Calculations on Lu [P6_3/mmc, #194] with DFT-PBEsol yield a density of states within about 0.2 eV of the Fermi level of 1.577 states/eV per atom, a mean Fermi velocity of 3.353 10⁵ m/s, a Drude plasma energy (mean over directions) of 4.405 eV, a Drude plasma energy (in the basal plane) of 3.732 eV, a Drude plasma energy (along c) of 5.508 eV and a resistivity times mean free path, ρλ (mean over directions) of 9.396 10⁻¹⁶ Ω m².
Experiment gives unstrained Na (bcc, Im-3m) a plasma energy of 5.71 eV (optical). With DFT (LDA), we obtain for bcc Na ([110], [001] shear strain component = +1.12%) a density of states within about 0.2 eV of the Fermi level of 0.456 states/eV per atom, a mean Fermi velocity of 10.77 10⁵ m/s, a Drude plasma energy (mean over directions) of 6.055 eV and a resistivity times mean free path, ρλ (mean over directions) of 13.93 10⁻¹⁶ Ω m².
Calculations on TiRh3 [Pm-3m] with DFT-r2SCAN yield a density of states within about 0.2 eV of the Fermi level of 0.809 states/eV per atom and a mean Fermi velocity of 4.427 10⁵ m/s.
With DFT (LDA), we obtain for ordered Mg0.5Cd0.5Ag [Fm-3m, #225] a density of states within about 0.2 eV of the Fermi level of 0.255 states/eV per atom and a mean Fermi velocity of 13.83 10⁵ m/s.
With DFT-PBEsol, we obtain for LaAlGe [I41md] (remark: doubtful) a density of states within about 0.2 eV of the Fermi level of 0.188 states/eV per atom.
With r²SCAN+rVV10, we obtain for Cu4AlSi [P-6m2, #187] a density of states within about 0.2 eV of the Fermi level of 0.267 states/eV per atom.
With DFT (LDA), we obtain for hexagonal close-packed Y a density of states within about 0.2 eV of the Fermi level of 1.974 states/eV per atom and a mean Fermi velocity of 2.782 10⁵ m/s.
Calculations on fluorite-type LaH2 (-1.5% biaxial (001) strain at constant perpendicular cell length) with DFT-PBE yield a density of states within about 0.2 eV of the Fermi level of 0.315 states/eV per atom, a mean Fermi velocity of 5.119 10⁵ m/s, an energy relative to the unstrained cell of 3.004 meV/atom and a mean in-plane stress, positive in tension of -2.187 GPa.
Calculations on Hf2CO [P-3m1, #164] with PW91 yield a density of states within about 0.2 eV of the Fermi level of 0.241 states/eV per atom and a mean Fermi velocity of 4.029 10⁵ m/s.
With revPBE, we obtain for AlAg [P4/nmm, #129] a density of states within about 0.2 eV of the Fermi level of 0.381 states/eV per atom and a mean Fermi velocity of 8.840 10⁵ m/s.
With vdW-DF, we obtain for MoP [P-6m2] (+4.5% biaxial strain in the (10-10) plane) a density of states within about 0.2 eV of the Fermi level of 0.476 states/eV per atom, a mean Fermi velocity of 5.263 10⁵ m/s, a Drude plasma energy (mean over directions) of 4.865 eV, a resistivity times mean free path, ρλ (mean over directions) of 12.09 10⁻¹⁶ Ω m², an energy relative to the unstrained cell of 71.53 meV/atom and a mean in-plane stress, positive in tension of 15.64 GPa.
With DFT-PBEsol, we obtain for antiperovskite Fe3AlC (-2.25% biaxial (110) strain at constant perpendicular cell length) a density of states within about 0.2 eV of the Fermi level of 1.091 states/eV per atom, a spin polarisation near the Fermi level of -46.20 %, a largest spin moment on one atom of 0.487 μB and a mean in-plane stress, positive in tension of -11.65 GPa.